First-principles data

Within r2SCAN, LaMgPt2Al (I-4m2) is found to have a lightness in the CIE L*a*b* color space of 79, a CIE 1976 a* coordinate of 2, a b* of 19 and a CIELAB chroma of 19.
Within r2SCAN+U, Ti2VO2(PO4)2 (P21/c) is found to have a nearest-neighbour P–O distance of 1.52 Å, a nearest-neighbour Ti–O distance of 1.76 Å and a nearest-neighbour V–O distance of 2.08 Å.
Within r2SCAN+rVV10, SiO2(100) (P41212) on top of cubic PbS(100) is found to have a minimum interfacial distance of 2.09 Å.
Sr2EuS3 (P-3m1) was studied in HSE06, where its theoretical min. direct gap equals 1.40 eV.
Within r2SCAN+rVV10, F-43m SiGe(110) on F-43m GaAs(110) is found to have a work of separation per unit area of 2.30 J/m^2, a minimum interfacial distance of 2.39 Å and an interfacial dipole of 0.239 eV.
Within optPBE-vdW, NbNi3 (Pm-3m) is found to have a density of electronic states g(E) within roughly 0.2 eV on either side of the Fermi level of 1.943 states/eV per atom, a mean carrier speed at the Fermi energy of 1.478 10⁵ m/s, a spin polarisation near the Fermi level of 27.39 % and a largest local spin magnetic moment μ_spin of 0.241 Bohr magnetons.
Within r2SCAN, the (001) surface of Na3Li3Lu4O9 (P21/m) is found to have a γ_surf of 0.58 J/m^2.
Within r2SCAN, CoPa2S6 (P21/c) is found to have an avg. spin mag. moment per Co (own + induced) of 1 Bohr magnetons.
Within r2SCAN, Cu3AsSe2S2 (C2) is found to have a density of states at the Fermi level of 0.14 per eV per atom.
Within HSE06 + spin-orbit coupling, mobile holes (h⁺) in Ca2Ag3AsO6 (C2/m) is found to have a thermoelectric power at room temperature and a carrier density of 1e+18 cm⁻³ of 578 μV K⁻¹, a thermoelectric power at room temperature and a carrier density of 1e+19 cm⁻³ of 381 μV K⁻¹, a thermoelectric power at room temperature and a carrier density of 1e+20 cm⁻³ of 195 μV K⁻¹ and a thermoelectric power at room temperature and a carrier density of 1e+21 cm⁻³ of 85 μV K⁻¹.
Within r2SCAN+rVV10, ordered Ba0.25Sr0.75S (P4/mmm) is found to have a phonon contribution to the Helmholtz free energy (T = 50 K) of 28 meV atom⁻¹, a phonon contribution to the Helmholtz free energy (T = 100 K) of 24 meV atom⁻¹, a phonon contribution to the Helmholtz free energy (T = 200 K) of 3 meV atom⁻¹, a phonon contribution to the Helmholtz free energy (T = 298 K) of -28 meV atom⁻¹, a phonon contribution to the Helmholtz free energy (T = 600 K) of -168 meV atom⁻¹ and a phonon contribution to the Helmholtz free energy (T = 1000 K) of -413 meV atom⁻¹.
Within r2SCAN+U, Na2BaCuV2O8 (C2/c) is found to have an E_hull of 0.0 meV atom⁻¹ and a volumetric mass density of 4.24 g cm⁻³.